r2SCAN meta-GGA run on Ba8Ag2As (#8) finished: EFG tensor eigenvalue Vzz for Ag = -6.21 ×10²¹ V/m², (Vxx − Vyy)/Vzz at the Ag site = 0.25, EFG tensor eigenvalue Vzz for As = 5.15 ×10²¹ V/m², (Vxx − Vyy)/Vzz at the As site = 0.31, magnitude of the As quadrupole coupling constant = 38.7 MHz, highest zero-field quadrupole resonance frequency of the As nuclei = 19.7 MHz
r2SCAN meta-GGA run on La2RhPtP2 (P-6m2) finished: mean Bader effective charge QB of La = 1.66 e, mean Bader effective charge QB of Rh = -0.72 e, mean Bader effective charge QB of Pt = -0.92 e, mean Bader effective charge QB of P = -0.84 e
r²SCAN+rVV10 run on Ni5Ge3 (100)/TmMg (110) junction finished: W_sep = 3.61 J/m², d_min (film–substrate) = 2.48 Å, work function difference (Ni5Ge3 minus TmMg) = 1.00 eV
r2SCAN meta-GGA run on Sc2Zn3Ga (#25) finished: mean atomic volume = 17.2 A^3/atom
HSE06 hybrid DFT run on NaCrPuO6 (#14) finished: calculated band gap = 2.97 eV
r2SCAN meta-GGA run on Ag4AuSb (#6) finished: (ρλ)_max (worst transport axis) = 17.4 ×10⁻¹⁶ Ω m²
r²SCAN+rVV10 shifted to the HSE06 gap run on CH8BN (#62) finished: long-wavelength refractive index = 1.54, ε∞ = 2.37, RI at 589 nm = 1.55, optical anisotropy Δn in the long-wavelength limit = 0.036, birefringence value (Δn) at λ = 589 nm = 0.039, Abbe number = 62
r2SCAN meta-GGA run on Fe5Si2B (#140), neutral missing boron atom (V(B)), B-rich finished: formation energy of the unrelaxed defect = 1.53 eV, ΔM_tot = 0.0 μB
r²SCANh run on D03 Fe3Ga finished: net magnetization = 2.13 Bohr magnetons per atom
r2SCAN meta-GGA run on Hf2CrNi9 (#123) finished: nearest-neighbour bond length d(Cr–Ni) = 2.50 Å, smallest nickel–nickel separation d_min = 2.50 Å, nearest-neighbour bond length d(Hf–Ni) = 2.58 Å
DFT (PBEsol) run on LaIrZn (P-62m) finished: mean atomic volume = 20.1 A^3/atom
r²SCAN with the coupling to phonons run on Y6Ni2Pt (Immm) finished: r2SCAN Sommerfeld coefficient = 23.42 mJ/(mol K²)
r2SCAN meta-GGA run on Sr2YSnO6 (#14) finished: calculated energy gap including spin-orbit interaction = 0.00 eV
HISS run on HfRuI6 (#162), +0.75% biaxial strain in the (0001) plane finished: calculated band gap = 2.99 eV
HSE12s run on Cs2MoOCl5(100) slab (#107), 10.7 Å film finished: conduction band minimum below the vacuum level = 4.15 eV
r2SCAN meta-GGA run on CaScO(BO3) (#62), (110)-oriented surface, top layer a half layer of O, then O, from the bulk band edges finished: surface ionization potential = 5.53 eV
r2SCAN meta-GGA run on NaNdS2 (R-3m) finished: electron Fröhlich coupling constant = 1.94, electron polaron binding energy = 73 meV, polaron-renormalized electron effective mass = 0.81 m_0, effective LO phonon energy ħω_LO = 37 meV
r²SCAN+U run on Gd2CuMnO6 (#14) finished: shear modulus G = 77 GPa, Young's modulus of elasticity = 200 GPa
r2SCAN meta-GGA run on SrCaSn2O6 (#31) finished: r2SCAN gap without SOC = 2.91 eV
r2SCAN meta-GGA run on orthorhombic copper germanate finished: largest site-resolved magnetic moment = 0.69 μB, μ0M = 0.00 T, energy gain of the FM state over the most stable alternative spin configuration = -26.3 meV per magnetic atom
r²SCAN+D4 run on Na5Cl4Br (#12) finished: mean atomic volume = 22.7 A^3/atom
r2SCAN meta-GGA run on AuAlSn (P4/nmm) finished: electron occupation of the 5p subshell per tin atom = 2.6, occupied Sn 5p band centre relative to EF = -3.80 eV
r2SCAN meta-GGA run on Mn3Fe3Ga2 (#115) finished: enthalpy of formation = -0.10 eV/atom
r2SCAN meta-GGA run on SrLa2Cu2O6 (#139) finished: elastic stiffness C11 = 268 GPa, elastic stiffness C12 = 86.3 GPa, elastic stiffness C13 = 81.6 GPa, elastic stiffness C33 = 235 GPa, elastic stiffness C44 = 55.7 GPa, elastic stiffness C66 = 78.2 GPa
a fit to the RPA's screening (on r²SCAN's bands) run on Li2TeS3 (#14) finished: screening wave vector = 1.20 Å⁻¹
HSE06 hybrid DFT run on Pb3Sn3Se2Te4 (#12) finished: calculated max. energy gap near EF = 0.450 eV, calculated energy gap between occupied and unoccupied states = 0.450 eV
HSE06 + spin-orbit coupling run on BaCa2Bi2 (#164), holes finished: highest power factor normalised by the relaxation time at 300 K with a Seebeck coefficient of magnitude no less than 100 microvolts per K = 4.5 ×10¹⁰ W/(m K² s)
r2SCAN meta-GGA run on TaNbMnRu (#99) finished: magnitude of the Nb quadrupole coupling constant = 0.622 MHz, highest zero-field quadrupole resonance frequency of the Nb nuclei = 0.104 MHz, EFG tensor eigenvalue Vzz for Mn = 0.89 ×10²¹ V/m², (Vxx − Vyy)/Vzz at the Mn site = 0.00, magnitude of the Mn quadrupole coupling constant = 7.07 MHz, highest zero-field quadrupole resonance frequency of the Mn nuclei = 2.12 MHz
r²SCAN + spin-orbit coupling run on La3SbN2 (#59), holes (remark: The undoped crystal's own electrons and holes change the coefficient by 10 μV/K or more up to 10¹⁸ per cm³ at 300 K, up to 10¹⁹ at 600 K and up to 10²⁰ at 900 K, and the second set's often at heavier doping and lower temperature too. Those values hang on the gap, and on giving electrons and holes the same relaxation time. r2SCAN usually makes a gap too narrow. HSE06 gives these bands a gap of 0.25 eV) finished: Seebeck coefficient S at T = 600 K and doping concentration 1e+18 cm⁻³ = 34 μV K⁻¹, Seebeck coefficient S at T = 600 K and doping concentration 1e+19 cm⁻³ = 182 μV K⁻¹, Seebeck coefficient S at T = 600 K and doping concentration 1e+20 cm⁻³ = 144 μV K⁻¹
HSE06 + spin-orbit coupling run on anti-Ruddlesden-Popper Sr4Sb2O (I4/mmm), holes finished: Seebeck coefficient S at T = 300 K and doping concentration 1e+18 cm⁻³ = 430 μV K⁻¹, Seebeck coefficient S at T = 300 K and doping concentration 1e+19 cm⁻³ = 245 μV K⁻¹, Seebeck coefficient S at T = 300 K and doping concentration 1e+20 cm⁻³ = 103 μV K⁻¹, Seebeck coefficient S at T = 300 K and doping concentration 1e+21 cm⁻³ = 21 μV K⁻¹
r²SCAN+rVV10 run on KLiScBr5 (C2/c) finished: electron effective mass for density of states calculations = 4.2 m_0, effective density of states in the conduction band at 300 K = 2.1e+20 per cm³, energy difference between the first and second conduction bands = 0.06 eV, mh* = 3.0 m_0, hole DOS mass mdh = 3.8 m_0, VB effective density of states at 300 K = 1.9e+20 per cm³
ωB97X run on YScGaN3 (#156), +1.5% uniaxial strain along [1-100], other dimensions held finished: calculated Eg^dir = 7.636 eV